Simulation summary

We ran HSE06+SOC on electrons in the conduction band of Ag6SiO4(SeO4) (I41/amd) and found that its S at carrier concentration 1e+18 cm⁻³ and T = 900 K is -443 μV/K, its S at carrier concentration 1e+19 cm⁻³ and T = 900 K is -369 μV/K and its S at carrier concentration 1e+20 cm⁻³ and T = 900 K is -185 μV/K.